With r2SCAN+rVV10, we obtain for cristobalite-like GeSe2 (I-42d) a specific heat at 300 K of 0.306 J/(g K).
With DFT-r2SCAN, we obtain for Cu2SiS3 (Cmc2_1, orthorhombic) a specific heat at 300 K of 0.528 J/(g K).
Calculations on β-MoSi2 with DFT-r2SCAN yield a specific heat at 300 K of 0.421 J/(g K).
With DFT-r2SCAN, we obtain for chalcopyrite ZnGeN2 a specific heat at 300 K of 0.429 J/(g K).
Calculations on 2H-MoSe2 with r2SCAN+rVV10 yield a specific heat at 300 K of 0.271 J/(g K).
Calculations on chalcopyrite AgAlSe2 with DFT-r2SCAN yield a specific heat at 300 K of 0.317 J/(g K).
With DFT-r2SCAN, we obtain for Mg3V2O8 (R-3m, rhombohedral) a specific heat at 300 K of 0.776 J/(g K).
With r2SCAN+U, we obtain for CaNi4O8 (R-3m, rhombohedral) a specific heat at 300 K of 0.568 J/(g K).
Calculations on Ni2Mo3O8 (P6_3mc, hexagonal) with r2SCAN+U yield a specific heat at 300 K of 0.449 J/(g K).
With DFT-r2SCAN, we obtain for chalcopyrite BeSnP2 a specific heat at 300 K of 0.433 J/(g K).
With DFT-r2SCAN, we obtain for hexagonal GaP a specific heat at 300 K of 0.434 J/(g K).
Calculations on Mn3WO6 (R-3, rhombohedral) with r2SCAN+U yield a specific heat at 300 K of 0.458 J/(g K).